Calculated properties

Calculations on Sc6Ca2O (#225) with DFT-PBEsol yield a lowest optical phonon at the zone centre (negative if imaginary) of 93.65 cm⁻¹.

With DFT (r2SCAN), we obtain for SnPbSSe (#10) ((010)-plane biaxial strain: +0.8%) a lowest optical phonon at the zone centre (negative if imaginary) of -93.61 cm⁻¹.

With HISS, we obtain for Al2Ag2SeS3 (#5) a lowest optical phonon at the zone centre (negative if imaginary) of 41.74 cm⁻¹.

Calculations on Heusler Co2MnSi with AM05 yield a lowest optical phonon at the zone centre (negative if imaginary) of 268.4 cm⁻¹.

Calculations on weberite-type TaLa3O7 (-3% strain applied along the [010] axis) with DFT (r2SCAN) yield a lowest optical phonon at the zone centre (negative if imaginary) of 53.61 cm⁻¹, a mean electronic relative permittivity of 4.519 and a long-wavelength refractive index (mean over directions) of 2.126.

With hybrid DFT (HSE06), we obtain for CuPd2Hf (#139) a lowest optical phonon at the zone centre (negative if imaginary) of 132.6 cm⁻¹.

Calculations on stannite copper cadmium tin selenide (+1.5% strain applied along the [001] axis) with DFT (r2SCAN) yield a lowest optical phonon at the zone centre (negative if imaginary) of 48.74 cm⁻¹.

Calculations on GdYIr3Ga (R3m) (at 8 GPa) with DFT-PBEsol yield a lowest optical phonon at the zone centre (negative if imaginary) of 56.07 cm⁻¹.

With DFT (r2SCAN), we obtain for Cs2SiS3 (#12) (uniaxial ε_[010] = -2.25%, ε_⊥ = 0) a lowest optical phonon at the zone centre (negative if imaginary) of 29.64 cm⁻¹, a mean electronic relative permittivity of 3.321 and a long-wavelength refractive index (mean over directions) of 1.823.

With hybrid DFT (HSE06), we obtain for full-Heusler GaCo2Fe (+2.4% equibiaxial strain in (001), other strain components zero) a lowest optical phonon at the zone centre (negative if imaginary) of 186.0 cm⁻¹.

Calculations on Ga2InB2As5 (#160) (at 1.5 gigapascals) with PET-OMat-S (machine-learned potential) yield a lowest optical phonon at the zone centre (negative if imaginary) of 35.28 cm⁻¹.

With DFT-PBEsol, we obtain for Ni2ScSi2 (#139) a lowest optical phonon at the zone centre (negative if imaginary) of 173.4 cm⁻¹.

With DFT (r2SCAN), we obtain for Ba2CuO2F (R-3m) (+1% biaxial strain in the (0001) plane) a lowest optical phonon at the zone centre (negative if imaginary) of 51.06 cm⁻¹, a mean electronic relative permittivity of 3.494, a long-wavelength refractive index (mean over directions) of 1.869 and a birefringence (extraordinary less ordinary index) of -0.130.

Calculations on Pt3TeSSe4 (#156) ((0001)-plane biaxial strain: +1%) with r²SCAN+D3(BJ) yield a lowest optical phonon at the zone centre (negative if imaginary) of 28.20 cm⁻¹.

Calculations on CuScS2 (#166) with DFT-PBEsol yield a lowest optical phonon at the zone centre (negative if imaginary) of 71.25 cm⁻¹.

With DFT (r2SCAN), we obtain for La2LuAlS6 (R3) a lowest optical phonon at the zone centre (negative if imaginary) of 73.46 cm⁻¹, a mean electronic relative permittivity of 6.479, a long-wavelength refractive index (mean over directions) of 2.546 and a birefringence (extraordinary less ordinary index) of -0.063.